First-principles data

Task: estimate the HSE06+BSE result for ZnGeF6 [P-31c].
Answer: E_b^exc of the direct-exciton ground state 1.477 eV and BSE refractive index at 589 nm 1.566

Task: estimate the r2SCAN result for ZrTi₅Fe₆ [Cmmm].
Answer: volume-normalized absorption cross section of a small nanosphere in water (400–700 nm) 6.7 μm²/μm³ and volume-normalized absorption cross section of a small nanosphere in water (700–1350 nm) 2.7 μm²/μm³

Task: estimate the r²SCAN+rVV10 result for SrCaNI [R3m].
Answer: valence-band separation E_v1 − E_v2 0.00 eV

Q: What does PBEsol give for Cs2MgZnSTe2 [Cm]?
A: The average volume per atom is 34.0 Å³ per atom.

Q: What does r²SCAN+U give for MnOF [Imma] (300 K)?
A: The median phonon MFP for thermal transport is 30 nm, the median heat-carrier speed is 3.6 km/s and the median relaxation time τ of the heat carriers is 6.0 ps.

As measured, LiMnPO4 (Pnma) has a density of 3.34 g/cm³ (lithiophilite, specific gravity).
Q: What does r²SCAN+U give for olivine LiMnPO₄?
A: The density is 3.46 g/cm3 and the energy relative to the most stable decomposition products is -14 meV per atom.

Q: What does PBEsol with spin–orbit coupling give for Rh₃Te₈ [R3̄]?
A: The λ_ep is 0.40, the percentage of the electron-phonon coupling constant λ from the three lowest branches is 15 %, the superconducting transition temperature is 0.22 K, the anisotropic T_c is 0.51 K, the critical temperature T_c estimated with McMillan's equation is 0.25 K and the critical temperature T_c estimated with the Allen–Dynes equation is 0.26 K.

Q: What does r2SCAN give for Zn₂TeSe [I4̄2d]?
A: The ordinary index of refraction n_o (E ⊥ c) is 2.678 and the refractive index n_c (E ∥ c) is 2.686.

Task: estimate the r2SCAN result for the (111̄) surface plane of thortveitite-type Zn₂P₂O₇ (top layer half a layer of O, then half a layer of O and P, from the bulk band edges).
Answer: E_vac − E_VBM 9.16 eV

Task: estimate the r2SCAN result for the (100) surface plane of MnIrSi [Pnma] (top layer Mn, then Ir).
Answer: γ_surf 1.92 J m-2

Q: What does r2SCAN give for Li₃CuNp₂S₆ [C2/m]?
A: The energy above the convex hull is 60 meV per atom, the cohesive energy is 4.43 eV atom⁻¹, the density is 5.35 g/cm3 and the formation energy E_f calculated with spin–orbit coupling (SOC) is -1.499 eV atom⁻¹.

Task: estimate the r2SCAN result for Ca₂PtZn [P2₁/m].
Answer: unscreened free-carrier plasma energy ħω_p 4.26 eV, lowest of the three principal unscreened plasma energies 3.19 eV, lowest plasmon energy 8.81 eV, plasmonic figure of merit −ε′/ε″ at 633 nm 0.28, opaque-surface solar absorptance α_sol 40 % and daylight transmittance of a 10 nm film 39 %

Task: estimate the r²SCAN+rVV10 result for BaLa₂Te₄ [Cmcm].
Answer: C44 12.3 GPa, C55 15.8 GPa and C66 26.4 GPa

Q: What does r2SCAN give for DyWB₄ [Pbam]?
A: The main component V_zz of the EFG tensor at W is -9.66 ×10²¹ V/m² and the W-site field-gradient asymmetry parameter is 0.04.

Q: What does PET-MAD-S 1.6 (machine-learned potential) give for Ti3Pt4 [I4/mmm] (+1.6% uniaxial strain along [100])?
A: The elastic strain energy is 0.328 meV per atom and the applied uniaxial stress (σ > 0 for tension) is 0.430 GPa.

Q: What does PBEsol give for SrCaAu₂In₈ [Pmm2]?
A: The average volume per atom is 25.0 Å³ per atom.

Q: What does r2SCAN give for TaRu5 [P-62m]?
A: The (ρλ)_max (worst transport axis) is 8.00 ×10⁻¹⁶ Ω m².

Measurements on MgO (Fm-3m) find a C44 of 156.13 GPa (single crystal, 298 K).
Q: What does r2SCAN give for B1 MgO?
A: The single-crystal elastic constant C33 is 312 GPa, the single-crystal elastic constant C44 is 157 GPa and the single-crystal elastic constant C66 is 157 GPa.

Measurements on SbTeI (phase not stated) find an optical gap of 1.25 eV (along c, light polarised E parallel to c).
Task: estimate the HSE06 with spin-orbit coupling result for SbTeI [C2/m] (geometry from r2SCAN plus rVV10 nonlocal correlation).
Answer: calculated band gap E_g 1.05 eV

Task: estimate the r2SCAN result for W₂RhB₂ [Immm].
Answer: bulk modulus K 339 GPa

Q: What does r2SCAN give for Ba₂Zn₂O₂TeSe [P3m1] (300 K)?
A: The median phonon MFP for thermal transport is 18 nm, the median heat-carrier speed is 1.8 km/s and the median relaxation time τ of the heat carriers is 10 ps.

Task: estimate the r²SCAN+rVV10 result for Fr₃SbH₂ [P1̄].
Answer: average volume per atom 38.8 Å³ per atom

Task: estimate the r²SCAN with spin–orbit coupling result for Ti₂MnCoPt₂Al₂ [P4̄m2].
Answer: MCA constant -0.89 MJ/m³ and MAE -0.61 meV per magnetic atom

Task: estimate the r2SCAN result for the (022̄7) surface plane of ScTi₂Mo₂Tc₂ [R3̄m].
Answer: γ_surf 2.55 J m-2